{"compound": "Sr2RhPt3In4", "space_group": "P-4m2", "method": "r²SCAN", "mean Bader basin volume (Sr) [Å³]": 19.4, "mean Bader basin volume (Rh) [Å³]": 23.2, "mean Bader basin volume (Pt) [Å³]": 28.8, "mean Bader basin volume (In) [Å³]": 20.3}
{"compound": "C₅H₁₁IN₂OS", "space_group": "P1̄, #2", "method": "r2SCAN+rVV10", "mean Bader basin volume (C) [Å³]": 9.4, "mean Bader basin volume (H) [Å³]": 4.9, "mean Bader basin volume (O) [Å³]": 20.4, "mean Bader basin volume (N) [Å³]": 13.6, "mean Bader basin volume (S) [Å³]": 25.6, "mean Bader basin volume (I) [Å³]": 52.7}